Calculated properties

We ran PBEsol on rubidium graphite (RbC8) (#191) and found that its unit cell volume (9 atoms) is 119.6 Å³ and its volume per atom is 13.29 Å³.